Calculated properties

tetragonal MgZrBi [P4/nmm] by r²SCAN => elongation of the equilibrium shape 1, flatness of the equilibrium shape 2.076, share of the equilibrium shape on its main form of face 49 %, mean surface energy of the equilibrium shape 0.78 J/m², formation energy of a 5 nm particle -0.270 eV per atom, sphericity of the equilibrium shape 0.83
cubic Ti4Zn2O [Fd-3m] by r²SCAN => elongation of the equilibrium shape 1, flatness of the equilibrium shape 1, mean surface energy of the equilibrium shape 1.93 J/m², formation energy of a 5 nm particle -0.766 eV per atom, sphericity of the equilibrium shape 0.98
orthorhombic MgTi3N4 [Cmmm] by r²SCAN => elongation of the equilibrium shape 1, flatness of the equilibrium shape 1.02, mean surface energy of the equilibrium shape 1.388 J/m², formation energy of a 5 nm particle -1.646 eV per atom, sphericity of the equilibrium shape 0.81
trigonal Y3C2 [P-3m1] by r²SCAN+rVV10 => elongation of the equilibrium shape 1, flatness of the equilibrium shape 1.986, mean surface energy of the equilibrium shape 1.03 J/m², formation energy of a 5 nm particle -0.241 eV per atom